{"formula": "YScO3", "sg": "R-3", "case": "(10-11) surface, 18.2 Å film", "xc": "r2SCAN meta-GGA", "surface electron affinity (EA) [eV]": 1.15}
{"formula": "Cl1 F1 H8 N2", "sg": "No. 216", "case": "pressure: 5 GPa", "xc": "r2SCAN meta-GGA", "atomic volume [Å³ per atom]": 6.9}
{"formula": "KBeCmF6", "sg": "No. 11", "xc": "HSE06 hybrid DFT", "computed minimum vertical gap between the valence and conduction bands [eV]": 7.52, "bandgap calculated with spin–orbit coupling (SOC) [eV]": 6.54}
{"formula": "1L-PdSe2 supported on ZrSiTe", "xc": "r2SCAN+rVV10 with HSE06 band edges", "remark": "this method failed a lab check: a barrier's change between two contacts, against spectra", "n-type SBH [eV]": 1.22, "p-type SBH [eV]": 1.02}
{"formula": "Al1 Hf1 Zn1", "sg": "No. 74", "xc": "r2SCAN meta-GGA", "44 component of the elastic stiffness tensor in Voigt notation [GPa]": 84.7, "55 component of the elastic stiffness tensor in Voigt notation [GPa]": 91.3, "66 component of the elastic stiffness tensor in Voigt notation [GPa]": 99.4}
{"formula": "In1 Ir3 Na4 S8", "sg": "No. 166", "case": "193Ir Mössbauer spectrum", "xc": "r2SCAN meta-GGA", "δ(Ir) relative to metallic Ir [mm/s]": -0.99}
{"formula": "Cl6 Fe2 Na1 Rb1", "sg": "No. 15", "xc": "r2SCAN+U+rVV10", "average Bader volume per Rb atom [Å3]": 27.0, "average Bader volume per Na atom [Å3]": 9.2, "average Bader volume per Fe atom [Å3]": 13.7, "average Bader volume per Cl atom [Å3]": 33.9}
{"formula": "Li2BaCaAs2", "sg": "P-3m1", "xc": "MS1", "electron effective mass m* [m0]": 0.46}
{"formula": "Ge1 I1 Te1", "sg": "No. 2", "xc": "BEEF-vdW", "atomic volume [Å³ per atom]": 41.6}
{"formula": "GeSi", "sg": "C2/m", "case": "at 300 K", "xc": "r2SCAN meta-GGA", "median mean free path Λ of thermal energy carriers [nm]": 630, "median group speed of heat-conducting phonon modes [km s⁻¹]": 3.3, "median τ of heat-carrying phonons [ps]": 150}
{"formula": "Ca1 N4 Sr1 Ti2", "sg": "No. 99", "xc": "r2SCAN meta-GGA", "hole Fröhlich coupling constant": 1.27, "E_bind of the hole polaron [meV]": 80, "h⁺ polaron eff. mass [m0]": 0.76, "average LO phonon energy [meV]": 62}
{"formula": "Mg1 Rh1 Zr2", "sg": "No. 99", "case": "+1.5% strain along [110], no Poisson relaxation", "xc": "r2SCAN meta-GGA", "lowest zone-center optical phonon frequency (negative if imaginary) [cm^-1]": 121.4}
{"formula": "Bi2 Cs8 Te1", "sg": "No. 71", "xc": "r2SCAN+rVV10", "Cs 5p orbital occupancy per atom": 6.0, "mean energy of the filled cesium 5p states measured from the valence band edge [eV]": -10.12, "Bi 6s orbital occupancy per atom": 1.8, "mean energy of the filled bismuth 6s states measured from the valence band edge [eV]": -8.86, "Bi 6p orbital occupancy per atom": 4.8, "mean energy of the filled bismuth 6p states measured from the valence band edge [eV]": -0.37}
{"formula": "F4 Np1 O2 Rb2", "sg": "No. 12", "xc": "r2SCAN+U", "absolute value of eQV_zz/h at the oxygen nucleus [MHz]": 1.92, "highest zero-field quadrupole resonance frequency of the O nuclei [MHz]": 0.576, "electric field gradient (EFG) Vzz at fluorine nuclei [×10²¹ V/m²]": -3.89, "asymmetry parameter of the electric field gradient at F": 0.97}
{"formula": "Ag1 O2 Rb5 Se1", "sg": "No. 123", "xc": "evGW@r2SCAN", "computed Eg [eV]": 3.38}
{"formula": "FePt2Zn", "sg": "P4/mmm", "xc": "HISS", "net spin moment [μB/atom]": 0.92}
{"formula": "Pd8Al", "sg": "I4/mmm", "xc": "GFN1-xTB (tight binding)", "remark": "without LO-TO splitting", "highest-frequency Γ mode without LO–TO splitting [cm^-1]": 180}
{"formula": "Ga7 Mg2", "sg": "No. 162", "xc": "r2SCAN meta-GGA", "wavelength at the reflectance minimum [nm]": 560, "reflectivity at the dip wavelength [%]": 77}
{"formula": "Ge1 Mn2", "sg": "No. 194", "xc": "PBEsol+DMFT at 600 K with a fixed double counting", "share of the density of states projected onto magnetic ions at the poorer gap edge in dynamical mean-field theory (0 if there is no gap or a wide band sets it) [%]": 0.00, "mean long-time local moment on manganese in dynamical mean-field theory [Bohr magnetons]": 3.01}
{"formula": "CaSn2P2", "sg": "R-3m", "case": "119Sn Mössbauer spectrum", "xc": "r2SCAN+rVV10", "Sn isomer shift relative to CaSnO3 or SnO2 [mm/s]": 2.72, "quadrupole splitting (QS) at the Sn site [mm/s]": 0.63, "electric field gradient (EFG) Vzz at tin nuclei [×10²¹ V/m²]": -7.60, "asymmetry parameter of the electric field gradient at Sn": 0.00}
{"formula": "M'-yttrium tantalate", "sg": "No. 13", "case": "N incorporated on the O sublattice, Wyckoff position 4g (0.27, 0.44, 0.99), chemical potential limit giving the lowest defect formation energy", "xc": "r2SCAN with HSE06 band edges", "remark": "further charges may be stable", "ΔHf (EF = E_VBM + Eg/2) [eV]": 1.39}
{"formula": "Mg2AgSn", "sg": "P4/mmm", "xc": "r2SCAN meta-GGA", "incompressibility [GPa]": 56}
{"formula": "C14H18N12NiO8", "sg": "No. 2", "xc": "r2SCAN+rVV10", "atomic volume [Å³ per atom]": 9.5}
{"formula": "Al1 Cr3 V4", "sg": "No. 123", "xc": "r2SCAN + spin-orbit coupling", "μ_orb of V (spins ∥ c) [Bohr magnetons]": -0.017, "orbital moment per V atom (M ∥ a) [Bohr magnetons]": -0.014}
{"formula": "CuGa2AsSe2", "sg": "I-4m2", "case": "electrons", "xc": "r2SCAN + spin-orbit coupling", "remark": "The undoped crystal's own electrons and holes change the coefficient by 10 μV/K or more up to 10¹⁸ per cm³ at 600 K and up to 10¹⁹ at 900 K, and the second set's often at heavier doping and lower temperature too. Those values hang on the gap, and on giving electrons and holes the same relaxation time. r2SCAN usually makes a gap too narrow. HSE06 gives these bands a gap of 0.82 eV", "peak τ-scaled power factor σS²/τ at room temperature [×10¹⁰ W/(m K² s)]": 0.76, "peak τ-scaled power factor σS²/τ at 600 K [×10¹⁰ W/(m K² s)]": 6.0, "peak τ-scaled power factor σS²/τ at 900 K [×10¹⁰ W/(m K² s)]": 19}
{"formula": "C3H8Cl4N2O2W", "sg": "No. 14", "xc": "r2SCAN+rVV10", "shortest N–H distance [Å]": 1.01, "shortest H–C distance [Å]": 1.09, "shortest C–O distance [Å]": 1.28, "shortest W–O distance [Å]": 1.69, "shortest W–Cl distance [Å]": 2.32}
{"formula": "Pt2NiAl", "sg": "I4/mmm", "xc": "r2SCAN meta-GGA", "absolute value of eQV_zz/h at the aluminum nucleus [MHz]": 2.34, "highest zero-field quadrupole resonance frequency of the Al nuclei [MHz]": 0.633}
{"formula": "verbeekite (palladium diselenide)", "xc": "r2SCAN + spin-orbit coupling", "remark": "The undoped crystal's own electrons and holes change the coefficient by 10 μV/K or more up to 10¹⁹ per cm³ at 300 K, up to 10²⁰ at 600 K and up to 10²¹ at 900 K, and the second set's often at heavier doping and lower temperature too. Those values, of which some even have their sign reversed, hang on the gap, and on giving electrons and holes the same relaxation time. r2SCAN usually makes a gap too narrow. HSE06 gives these bands a gap of 0.71 eV", "σ/τ (undoped, 300 K) [×10¹⁸ per Ω m s]": 0.46, "σ/τ (undoped, 600 K) [×10¹⁸ per Ω m s]": 5.4, "σ/τ (undoped, 900 K) [×10¹⁸ per Ω m s]": 15}
{"formula": "MgNiCm2O6", "sg": "No. 148", "xc": "r2SCAN+U", "max. atomic-sphere spin moment ms [Bohr magnetons]": 6.39}
{"formula": "FrSnAs", "sg": "P63mc", "xc": "r2SCAN+rVV10", "energy offset between the first and second valence bands [eV]": 0.99}
{"formula": "Mg1 Mn2 O6 Zn1", "sg": "No. 146", "xc": "r2SCAN+U", "phonon free energy Fph(50 K) [meV atom⁻¹]": 76, "phonon free energy Fph(100 K) [meV atom⁻¹]": 75, "phonon free energy Fph(200 K) [meV atom⁻¹]": 69, "phonon free energy Fph(298 K) [meV atom⁻¹]": 57, "phonon free energy Fph(600 K) [meV atom⁻¹]": -15, "phonon free energy Fph(1000 K) [meV atom⁻¹]": -164}
{"formula": "Fe1 Se2 Tl1", "sg": "No. 12", "case": "-3% strain along [010], no Poisson relaxation", "xc": "optB86b-vdW", "remark": "not the ground state; doubtful", "computed Eg [eV]": 0.00, "experiment": "unstrained Fe1 Se2 Tl1 (C2/m): band gap = 0.68 eV (electrical conductivity vs temperature)"}